Computed values

| compound | symmetry | functional | remark | magnetic moment [μB/atom] | experiment |
|---|---|---|---|---|---|
| Sn<sub>2</sub>NiSc<sub>6</sub> | No. 189 | DFT-r2SCAN | - | 0.43 | - |
| Os<sub>2</sub>GdCeP<sub>2</sub>O<sub>2</sub> | No. 99 | DFT-r2SCAN | - | 0.79 | - |
| ordered K<sub>0.5</sub>Na<sub>0.5</sub>NpBr<sub>4</sub> | No. 2 | r2SCAN+U | - | 0.67 | - |
| InEu<sub>3</sub>O | No. 221 | PBEsol+SOC | - | 4.18 | - |
| Ag2GaAl2 | R-3m | DFT-r2SCAN | - | 0.00 | - |
| InGdBr<sub>6</sub> | No. 5 | r2SCAN+rVV10 | the magnetic order is undecided | 0.88 | - |
| SrFe12O19 | P63/mmc | DFT-PBEsol | - | 0.56 | saturation moment per atom 0.631 μB (hexaferrite) |
| Al<sub>2</sub>AuLa<sub>6</sub> | No. 189 | DFT-r2SCAN | - | 0.05 | - |